Computed values

r2SCAN meta-GGA predicts that Pd₆GeSb₂ (space group P6̄2m, #189) has a bare Drude plasma energy of 4.26 eV, a minimum unscreened plasma energy over polarizations of 4.17 eV, a lowest plasmon energy of 15.78 eV, a −ε1/ε2 at 633 nm of 0.15, a solar absorptance at zero transmittance of 41 % and a daylight transmittance of a 10 nm film of 22 %.

r2SCAN meta-GGA gives strontium dysprosium sulfide (SrDy₂S₄) (space group Pnma, #62) a V/N of 24.5 Å3/atom.

the bands' velocities (r²SCAN, with PBEsol's spin-orbit correction) predicts that Ta3Zn (space group Fm-3m) has an ωp (r2SCAN + SOC correction, if any) of 3.30 eV.

r²SCAN+rVV10 gives C₁₀H₆CoN₆NaO₈ (space group P1̄, #2) an elastic modulus c44 of 22.8 GPa, an elastic modulus c55 of 19.3 GPa, an elastic modulus c66 of 14.3 GPa, an elastic modulus c14 of -1.5 GPa, an elastic modulus c15 of -6.7 GPa and an elastic modulus c16 of 5.9 GPa.

r2SCAN meta-GGA predicts that La₂Pd₂Au₃ intermetallic (space group C2/m, #12) has an elastic modulus c44 of 42.6 GPa, an elastic modulus c55 of 24.5 GPa, an elastic modulus c66 of 28.1 GPa, an elastic modulus c15 of -13.5 GPa, an elastic modulus c25 of 4.3 GPa and an elastic modulus c35 of 1.8 GPa.

r2SCAN meta-GGA gives Mg₂RhCu₂ intermetallic (space group R3̄m, #166) a Rh 4d PDOS at EF (states/eV/Rh atom) of 0.44 and a Cu 3d PDOS at EF (states/eV/Cu atom) of 0.094.

r²SCAN+U predicts that sodium uranium chloride (Na₂UCl₆) (space group P4₂/mnm, #136) has a Na-site Vzz of 0.059 ×10²¹ V/m², a ηQ(Na) of 0.57, a magnitude of e²qQ/h at the Na site of 0.148 MHz and a frequency of the uppermost Na NQR line of 0.078 MHz.

r2SCAN meta-GGA gives Sr₃Pt₈Ga intermetallic (space group R3m, #160) an elastic modulus c11 of 174 GPa, an elastic modulus c12 of 108 GPa, an elastic modulus c13 of 75.2 GPa, an elastic modulus c33 of 206 GPa, an elastic modulus c44 of 34.3 GPa and an elastic modulus c14 of 12.3 GPa.